First-principles data

Sr3Ge2B6O16 (P-1, triclinic), at a temperature of 300 K by r²SCAN => frequency below which phonons contribute 50% of κ_L 61 cm^-1, frequency below which phonons contribute 90% of κ_L 183 cm^-1
LiSrSi2 (Pnma, orthorhombic) by HSE => calculated energy gap 0.00 eV
Tb3Si2S8I (C2/c, monoclinic) by r²SCAN => electron effective mass at 7° from [10−1] 0.83 m_e, electron effective mass along b 2.0 m_e, electron effective mass at 16° from [101] 2.5 m_e
Ba3CdTa2O9 (P-3m1), Cd vacancy, in the growth that favours it most by r2SCAN with HSE06 band edges (remark: further charges may be stable) => E_f(q = +1, E_F = E_VBM) 1.86 eV, E_f(q = -2, E_F = E_VBM) 5.35 eV
antimony sulfobromide (P3m1, trigonal), keeping the InSBr lattice by Hartree-Fock => calculated energy gap 6.36 eV; vs measured: unstrained SbSBr (SbSI type, Pnma): band gap = 2.22 eV
La0.48Hf0.25Al0.17Mg0.1O0.98N0.4 glass by r²SCAN (remark: a learned potential made the glass) => static dielectric constant ε_0 21.658
SnNb2O6 (C2/c), -1.2% uniaxial strain along [100] by r²SCAN => distance from O to its farthest first-shell neighbor 2.209 Å, strain averaged over the two transverse directions 0.298 %
NpCuPO (P4/nmm) by r²SCAN => CIELAB lightness 69, a* value 1, yellowness (b*) 9, chroma C* 9
BiRuSbO6 (P-31c, trigonal), (10-10) surface plane, terminated by half a plane of Bi2O4, with RuSb beneath, from the bulk band edges by HSE => E_vac − E_VBM 5.96 eV
Li2Ga2TiGeO8 (R3), interstitial H by the study of a defect in HSE06 (with r2SCAN's lattice and size correction) => HSE06 donor ionization energy 1.07 eV, E_A − E_VBM of the defect (HSE06) 4.60 eV, distance of the deepest charge transition level from the closer band edge, calculated with HSE06 1.07 eV, E_f(H_i⁺, E_F = E_VBM) from HSE06 referenced to H2(g) -2.53 eV
Na3SiO3(OH)·H2O (P21/c, monoclinic) by r²SCAN => electron effective mass 0.48 m_e
potassium pentavanadate (P31m, trigonal) by r²SCAN => average on-site IFC (K) 28 N/m, average on-site IFC (V) 690 N/m, average on-site IFC (O) 249 N/m
ZrMn4Al (F-43m, cubic), (100) surface plane, terminated by half a plane of Al, with 2 Mn beneath by r²SCAN => local moment on the manganese atoms nearest the surface 3.55 μ_B
TmFe4Si2 (Pnnm), (210) surface by r²SCAN => surface energy per unit area 2.09 J/m2
CuPN2 (I-42d) by GLLB-SC => harmonic mean of the directional hole effective masses 1.645 m_e
CaFeScO4 (P21/m, monoclinic) by r2SCAN+U => ΔE_f -2.97 eV atom⁻¹
Hf2AlSi2 (Immm, orthorhombic), dilute P solute by r²SCAN (remark: it replaces Si) => dissolution enthalpy under solute-saturated conditions 1.35 eV, ΔV on adding the solute -2.2 Å³ per solute atom
RhPd, (11-20) film, about 10 Å thick, with Pt for the outermost Pd by HSE => work function Φ 5.05 eV
LaY2Pd9 (P4/mmm, tetragonal) by r²SCAN => per-atom electron population of the occupied La(5d) states 2.2, centre of gravity of the occupied La 5d states with respect to the Fermi energy -2.95 eV, per-atom electron population of the occupied La(4f) states 0.3, centre of gravity of the occupied La 4f states with respect to the Fermi energy -2.42 eV, per-atom electron population of the occupied Y(4d) states 1.9, centre of gravity of the occupied Y 4d states with respect to the Fermi energy -2.78 eV
CoCu2Al3 (P4/mmm) by r²SCAN => cobalt site moment 0.90 μ_B
CaMg2F6 (C2/m, monoclinic), holes by r2SCAN+SOC (remark: The holes are so heavy that they may hop rather than move in bands, which the calculation assumes) => Seebeck coefficient at 900 K and a carrier concentration of 1e+18 cm⁻³ 941 uV/K, Seebeck coefficient at 900 K and a carrier concentration of 1e+19 cm⁻³ 743 uV/K, Seebeck coefficient at 900 K and a carrier concentration of 1e+20 cm⁻³ 544 uV/K, Seebeck coefficient at 900 K and a carrier concentration of 1e+21 cm⁻³ 346 uV/K
Na4Sc3InS8 (R-3m, rhombohedral) by r2SCAN+SOC => spin splitting ΔE_VB 0.00 meV, VB spin-splitting coefficient α 0.00 eV Å, conduction-band spin splitting Δ_c 0.00 meV, conduction-band spin-splitting constant α 0.00 eV Å
ScHfCuZn (P4mm, tetragonal) by r²SCAN => ΔE_f -0.23 eV atom⁻¹
PtHg (P4/mmm) by MS2 => longitudinal wave velocity v_l 3.53 km/s, shear-wave speed 1.47 km/s, Debye temperature T_D 191 K; vs measured: PtHg (tetragonal, P4/mmm): Debye temperature = 206 K (199Hg Mössbauer recoil-free fraction)